Computed values

Within r2SCAN+rVV10, the potassium indium antimonide K$_6$InSb$_3$ in P1, #1 is found to have a number of electrons in occupied 3p states per K atom of 6.0, a barycentre of the filled part of the K 3p band referenced to the valence band edge E$_v$ of -14.60 eV, a number of electrons in occupied 5s states per In atom of 1.2, a barycentre of the filled part of the In 5s band referenced to the valence band edge E$_v$ of -5.24 eV, a number of electrons in occupied 5p states per In atom of 2.0 and a number of electrons in occupied 5s states per Sb atom of 1.7.
Within r2SCAN+U, Zn2NiIrO6 in P21/c is found to have a number of electrons in occupied 3d states per Zn atom of 9.9, a barycentre of the filled part of the Zn 3d band referenced to the valence band edge E$_v$ of -5.12 eV, a number of electrons in occupied 3d states per Ni atom of 8.2, a barycentre of the filled part of the Ni 3d band referenced to the valence band edge E$_v$ of -3.16 eV, a number of electrons in occupied 5d states per Ir atom of 6.1 and a barycentre of the filled part of the Ir 5d band referenced to the valence band edge E$_v$ of -4.89 eV.
BaPd(PO4)2 in C2/m was studied in r2SCAN meta-GGA, where its number of electrons in occupied 2p states per O atom equals 5.0 and its barycentre of the filled part of the O 2p band referenced to the valence band edge E$_v$ equals -3.28 eV.
intermetallic Ca$_2$GaAl$_3$ in R$\bar{3}$m, #166 was studied in r2SCAN meta-GGA, where its number of electrons in occupied 4s states per Ga atom equals 1.2, its occupied Ga 4s band centre relative to E$_F$ equals -6.10 eV, its number of electrons in occupied 4p states per Ga atom equals 2.7, its occupied Ga 4p band centre relative to E$_F$ equals -2.71 eV, its number of electrons in occupied 3p states per Al atom equals 2.5 and its occupied Al 3p band centre relative to E$_F$ equals -2.89 eV.